Calculated properties

With PET-MAD-S 1.6 (machine-learned potential), we obtain for rock-salt HfC (Fm-3m) a cell volume of 100.0 Å³, a number of atoms in the cell of 8 and a volume per atom of 12.50 Å³.
Calculations on BaSr3Sn2Te6 (P1, triclinic) with PBEsol yield a cell volume of 432.2 Å³, a number of formula units Z of 1 and a volume per atom of 36.02 Å³.